DFT results

PET-OMat-S (machine-learned potential) run on GaLuNa2S4 in I-4 finished: unit cell volume = 424.3 Å³, number of atoms in the cell = 16, volume per atom = 26.52 Å³
GGA-PBEsol run on Cs2MgS4Sn in I-42m finished: unit cell volume = 462.3 Å³, number of formula units Z = 2, volume per atom = 28.89 Å³
SCAN run on MoP2Re in P-3m1 finished: unit cell volume = 56.41 Å³, number of atoms in the cell = 4
r2SCAN+rVV10 run on As2Au2Ni in P4/mmm finished: unit cell volume (Z = 1) = 86.05 Å³